DFT results

Task: estimate the r²SCAN result for Lu8AgGe3O20 [P1].
Answer: volume of the conventional unit cell (Z = 1) 428.5 Å³

Q: What does r²SCAN give for NbO<sub>2</sub> [No. 205]?
A: The volume of the conventional unit cell is 129.0 Å³, the number of atoms in the cell is 12 and the volume per atom is 10.75 Å³.

Task: estimate the r²SCAN result for In<sub>3</sub>GaAl<sub>2</sub>As<sub>2</sub>Sb<sub>4</sub> [No. 1].
Answer: volume of the conventional unit cell 357.7 Å³ and number of formula units Z 1

Q: What does vdW-DF-C09 give for In<sub>2</sub>ScPd<sub>3</sub> [No. 123]?
A: The volume of the conventional unit cell (6 atoms) is 104.8 Å³.

Task: estimate the LDA result for orthorhombic CsSnBr3 [Pnma].
Answer: volume of the conventional unit cell (20 atoms) 673.2 Å³

Q: What does r²SCAN give for CsCaSb [No. 129]?
A: The volume of the conventional unit cell is 261.9 Å³ and the number of atoms in the cell is 6.

Task: estimate the r²SCAN result for L11 NiCu [R-3m].
Answer: volume of the conventional unit cell (hexagonal axes) 65.28 Å³ and number of atoms in the cell 6

Q: What does GFN1-xTB (tight binding) give for PbGe5SiC [Pmm2]?
A: The volume of the conventional unit cell is 180.3 Å³ and the number of atoms in the cell is 8.